| Compound | Space group | Method | Volume of the conventional unit cell (Z = 4) [Å³] | Volume per atom [Å³] |
|---|---|---|---|---|
| Fe₅TiO₉ | No. 9 | r²SCAN | 607.2 | 10.12 |